Computed values

| compound | symmetry | case | theory | result |
|---|---|---|---|---|
| CuPdRh2O6 | Cmmm | - | r2SCAN+U | 3d-projected local density of states at the Fermi level per eV per copper atom 0.030; 4d-projected local density of states at the Fermi level per eV per palladium atom 0.26; 4d-projected local density of states at the Fermi level per eV per rhodium atom 0.59; 2p-projected local density of states at the Fermi level per eV per oxygen atom 0.18 |
| TmMoO4Cl | C2/m | - | r2SCAN | cell volume per atom 17 Å³/atom |
| Sb2Te3(0001) [R-3m]/MoSe2(0001) [P63/mmc], coincidence cell 2 | - | - | r2SCAN+rVV10 | interfacial work of separation 0.275 J/m2; d_min (film–substrate) 3.63 angstrom; interface dipole potential step ΔV -0.0360 eV |
| LiBa2Pd4Bi3 | P-4m2 | - | r2SCAN+rVV10 | Ba 5p electron count per atom (filled states) 6.0; centre of gravity of the occupied Ba 5p states with respect to the Fermi energy -13.64 eV; Pd 4d electron count per atom (filled states) 9.5; centre of gravity of the occupied Pd 4d states with respect to the Fermi energy -2.82 eV; Bi 6s electron count per atom (filled states) 1.7; centre of gravity of the occupied Bi 6s states with respect to the Fermi energy -11.14 eV |
| Cd3ZnTe4 | I-42m | H in an interstitial position, growth conditions giving the lowest defect formation energy | r2SCAN+rVV10 with HSE06 band edges | energy of defect formation with the Fermi level at the gap centre 1.97 eV |
| CuSiF6 | P-31c | - | PBEsol | largest atomic spin magnetic moment 0.781 Bohr magnetons |
| VMoN | P4/nmm | on the lattice of NbMoN | rVV10 | calculated band gap 0.0 eV |
| Pu3F8 | Pm-3m | - | r2SCAN+U | magnetisation μ_0M 0.99 T; degree of spin polarisation at the Fermi energy 100 % |